{"compound": "Rb2Sb3", "space_group": "Fmmm", "system": "Sb-121 Moessbauer spectrometry", "method": "r2SCAN+rVV10", "mean IS (vs. InSb) [mm/s]": -1.13}
{"compound": "V3Sb4", "space_group": "C2/m", "system": "Sb-121 Moessbauer spectrometry", "method": "r2SCAN", "mean IS (vs. InSb) [mm/s]": 0.01}
{"compound": "LaBaSb2S6", "space_group": "P21/c", "system": "Sb-121 Moessbauer spectrometry", "method": "r2SCAN+rVV10", "mean IS (vs. InSb) [mm/s]": -5.44}
{"compound": "CuHf2Sb3", "space_group": "P-4m2", "system": "Sb-121 Moessbauer spectrometry", "method": "r2SCAN", "mean IS (vs. InSb) [mm/s]": 0.80}
{"compound": "AuAgSb4", "space_group": "P21/c", "system": "Sb-121 Moessbauer spectrometry", "method": "r2SCAN+rVV10", "mean IS (vs. InSb) [mm/s]": -2.09}
{"compound": "Fe2NbTaSb2", "space_group": "Pm", "system": "Sb-121 Moessbauer spectrometry", "method": "r2SCAN", "mean IS (vs. InSb) [mm/s]": 3.33}
{"compound": "La6Sb3Se2S", "space_group": "C2/m", "system": "Sb-121 Moessbauer spectrometry", "method": "r2SCAN+rVV10", "mean IS (vs. InSb) [mm/s]": 1.17}